Calculated properties

Formula & Space group & Theory & Result \\
\hline
WC-type MoN & - & DFT-r2SCAN & cell volume (Z = 1) 20.23 Å³; volume per atom 10.11 Å³ \\
Pd$_8$Al$_2$B & C2/m, monoclinic & DFT-r2SCAN & unit cell volume 309.3 Å³; number of atoms in the cell 22 \\